{"compound": "B2 ScIr", "method": "r2SCAN meta-GGA", "unscreened free-electron (Drude) plasma energy [eV]": 3.63, "Q_LSP (−ε′/ε″) at 633 nm": 0.81, "solar-weighted absorptance of an optically thick sample [%]": 37, "visible light transmittance of a 10 nm film [%]": 41, "interband ε_2 averaged over 800–2500 nm": 63}
{"compound": "TaNbSe4", "space_group": "C2/m", "method": "r2SCAN+rVV10", "unscreened free-electron (Drude) plasma energy [eV]": 4.15, "minimum unscreened plasma energy over polarizations [eV]": 2.31, "energy of the lowest plasmon mode [eV]": 20.73, "Q_LSP (−ε′/ε″) at 633 nm": 0.03, "solar-weighted absorptance of an optically thick sample [%]": 55}